DFT results

Within HSE06 + spin-orbit coupling, Ag2SSnTe2 (Cmc2_1) is found to have an intrinsic Seebeck coefficient along the a axis at 300 K of -707 uV/K, an intrinsic Seebeck coefficient along the a axis at 600 K of -358 uV/K, an intrinsic Seebeck coefficient along the a axis at 900 K of -247 uV/K, a S_b (undoped, 300 K) of -652 uV/K, a S_b (undoped, 600 K) of -297 uV/K and a S_b (undoped, 900 K) of -187 uV/K.

Ba3Mg2Sb4 (C2/m) was studied in r²SCAN + spin-orbit coupling (remark: The undoped crystal's own electrons and holes change the coefficient by 10 μV/K or more up to 10²⁰ per cm³ at 300 K, up to 10²⁰ at 600 K and up to 10²⁰ at 900 K, and the second set's often at heavier doping and lower temperature too. Those values, of which some even have their sign reversed, hang on the overlap, and on giving electrons and holes the same relaxation time. r2SCAN can close a real gap. HSE06 gives these bands no gap), where its intrinsic Seebeck coefficient at 300 K equals -15 uV/K, its intrinsic Seebeck coefficient at 600 K equals -21 uV/K and its intrinsic Seebeck coefficient at 900 K equals -28 uV/K.

Within HSE06 + spin-orbit coupling, Ba3Cu2Mg2Sb4 (P-3m1) is found to have an intrinsic Seebeck coefficient at 300 K of 491 uV/K, an intrinsic Seebeck coefficient at 600 K of 192 uV/K and an intrinsic Seebeck coefficient at 900 K of 98 uV/K.

Within r²SCAN + spin-orbit coupling, CuLaO8W2 (P-1) (remark: The undoped crystal's own electrons and holes change the coefficient by 10 μV/K or more up to 10¹⁸ per cm³ at 900 K, and the second set's often at heavier doping and lower temperature too. Those values hang on the gap, and on giving electrons and holes the same relaxation time. r2SCAN usually makes a gap too narrow. HSE06 gives these bands a gap of 2.63 eV) is found to have an undoped thermopower at 900 K with ∇T along the direction of best electrical conduction of -554 uV/K, a Seebeck coeff. (intrinsic, 2nd most conductive direction, 900 K) of -735 uV/K and an undoped Seebeck coefficient along the third-best conducting direction at 900 K of -384 uV/K.

Within r²SCAN + spin-orbit coupling, nevskite (bismuth monoselenide) (P-3m1) (remark: The undoped crystal's own electrons and holes change the coefficient by 10 μV/K or more up to 10²⁰ per cm³ at 300 K, up to 10²⁰ at 600 K and up to 10²¹ at 900 K, and the second set's often at heavier doping and lower temperature too. Those values, of which some even have their sign reversed, hang on the overlap, and on giving electrons and holes the same relaxation time. r2SCAN can close a real gap. HSE06 gives these bands no gap) is found to have an intrinsic Seebeck coefficient at 300 K of -27 uV/K, an intrinsic Seebeck coefficient at 600 K of -40 uV/K and an intrinsic Seebeck coefficient at 900 K of -54 uV/K.

AgF (Pm-3m) was studied in r²SCAN + spin-orbit coupling (remark: The undoped crystal's own electrons and holes change the coefficient by 10 μV/K or more up to 10²¹ per cm³ at 300 K, up to 10²¹ at 600 K and up to 10²¹ at 900 K, and the second set's often at heavier doping and lower temperature too. Those values, of which some even have their sign reversed, hang on the overlap, and on giving electrons and holes the same relaxation time. r2SCAN can close a real gap. HSE06 gives these bands a gap of 1.18 eV), where its intrinsic Seebeck coefficient at 300 K equals -23 uV/K, its intrinsic Seebeck coefficient at 600 K equals -34 uV/K and its intrinsic Seebeck coefficient at 900 K equals -39 uV/K.

Within HSE06 + spin-orbit coupling, Ag2CuAsS4 (I-4) is found to have an intrinsic Seebeck coefficient along the a axis at 900 K of -378 uV/K and a Seebeck tensor component S_cc at 900 K without doping of -364 uV/K.

Within r²SCAN + spin-orbit coupling, AgF4Rh (P2_1/c) (remark: The undoped crystal's own electrons and holes change the coefficient by 10 μV/K or more up to 10¹⁸ per cm³ at 600 K and up to 10¹⁹ at 900 K, and the second set's often at heavier doping and lower temperature too. Those values hang on the gap, and on giving electrons and holes the same relaxation time. r2SCAN usually makes a gap too narrow. HSE06 gives these bands a gap of 2.27 eV) is found to have an intrinsic Seebeck coefficient at 600 K of 139 uV/K and an intrinsic Seebeck coefficient at 900 K of 52 uV/K.

AgHg2InTe4 (I-42m) was studied in HSE06 + spin-orbit coupling, where its intrinsic Seebeck coefficient along the a axis at 300 K equals -338 uV/K, its intrinsic Seebeck coefficient along the a axis at 600 K equals -170 uV/K, its intrinsic Seebeck coefficient along the a axis at 900 K equals -120 uV/K, its Seebeck tensor component S_cc at 300 K without doping equals -336 uV/K, its Seebeck tensor component S_cc at 600 K without doping equals -169 uV/K and its Seebeck tensor component S_cc at 900 K without doping equals -118 uV/K.

Within r²SCAN + spin-orbit coupling, FePSe (P21/c) (remark: The undoped crystal's own electrons and holes change the coefficient by 10 μV/K or more up to 10¹⁸ per cm³ at 300 K, up to 10²⁰ at 600 K and up to 10²⁰ at 900 K, and the second set's often at heavier doping and lower temperature too. Those values, of which some even have their sign reversed, hang on the gap, and on giving electrons and holes the same relaxation time. r2SCAN usually makes a gap too narrow. HSE06 gives these bands a gap of 0.94 eV) is found to have an intrinsic Seebeck coefficient at 300 K of 91 uV/K, an intrinsic Seebeck coefficient at 600 K of 27 uV/K and an intrinsic Seebeck coefficient at 900 K of -16 uV/K.

Within r²SCAN + spin-orbit coupling, SiTe4Zn2 (I-42m) is found to have an intrinsic Seebeck coefficient at 900 K of -6 uV/K.

Within r²SCAN + spin-orbit coupling, CuP10 (P-1) (remark: The undoped crystal's own electrons and holes change the coefficient by 10 μV/K or more up to 10¹⁸ per cm³ at 900 K, and the second set's often at heavier doping and lower temperature too. Those values hang on the gap, and on giving electrons and holes the same relaxation time. r2SCAN usually makes a gap too narrow. HSE06 gives these bands a gap of 1.67 eV) is found to have an undoped thermopower at 600 K with ∇T along the direction of best electrical conduction of -206 uV/K, an undoped thermopower at 900 K with ∇T along the direction of best electrical conduction of -123 uV/K, a Seebeck coeff. (intrinsic, 2nd most conductive direction, 600 K) of -359 uV/K, a Seebeck coeff. (intrinsic, 2nd most conductive direction, 900 K) of -153 uV/K, an undoped Seebeck coefficient along the third-best conducting direction at 600 K of -950 uV/K and an undoped Seebeck coefficient along the third-best conducting direction at 900 K of -670 uV/K.